At the DFT-LDA level, Ca4Ni4Si3Ge (#146) shows a mean density of states in a window of roughly ±0.4 eV centred on EF of 0.397 states/eV per atom.